r²SCAN run on ZrTiGa in P63/mmc finished: quadrupole coupling size (Ti) = 28.6 MHz, highest NQR line (Ti) = 6.12 MHz, field gradient Vzz (Ga) = 3.93 ×10²¹ V/m², field gradient's asymmetry (Ga) = 0.00, quadrupole coupling size (Ga) = 16.3 MHz, highest NQR line (Ga) = 8.13 MHz
r2SCAN+rVV10 run on C36H26Br2N2O8 in P-1 finished: quadrupole coupling size (Br) = 542 MHz, highest NQR line (Br) = 272 MHz
r²SCAN run on ScMn2Co9 in R-3m finished: quadrupole coupling size (Mn) = 5.54 MHz, highest NQR line (Mn) = 1.66 MHz
r²SCAN run on HfZr3 in P63/mmc finished: quadrupole coupling size (Zr) = 20.0 MHz, highest NQR line (Zr) = 5.96 MHz